Computed values

hexagonal Hf5Sn3Ge [P6_3/mcm] was studied in r²SCAN, where its states at Fermi level with spin-orbit coupling equals 0.42 per eV per atom.
Within r²SCAN + spin-orbit coupling, tetragonal Rb2NaHgF6 [I4/mmm] is found to have a spin magnetisation of 0.07 T.
Within r²SCAN, triclinic CoGa2SSe3 [P1] (remark: not the ground state) is found to have a net moment of 0.43 μB per atom.
NbCo4Ir [F-43m] was studied in r²SCAN, where its states at Fermi level with spin-orbit coupling equals 0.77 per eV per atom and its cohesive energy with spin-orbit coupling equals 5.39 eV/atom.
CuAl [Pmmn] was studied in r²SCAN, where its bulk modulus equals 127 GPa.
The (001) surface of monoclinic Ti3CO3 [P2_1/m] (terminated by TiO2 over Ti2C) was studied in r²SCAN, where its tensile surface stress averaged over directions equals 0.3 N/m.
Within LDA, the point defect Al_Zn (site 2 of 2) in orthorhombic Hf2Zn3Ga [Fmmm] (1 in 18) (remark: doubtful: it includes the strain energy of another functional's geometry) is found to have a substitution energy of -0.26 eV.
Within r²SCAN+rVV10, TiAl(110) (P4/mmm)/SiC(110) (F-43m) is found to have a shortest distance across of 2.06 Å and an interface dipole of -0.82 eV.